* TiTaSi4 (C2/m, monoclinic): DFT-PBEsol unit cell volume 343.3 Å³, number of atoms in the cell 24
* Mg3Zn5S7Se (P3m1): DFT-PBEsol conventional cell volume 333.0 Å³, number of atoms in the cell 16, volume per atom 20.81 Å³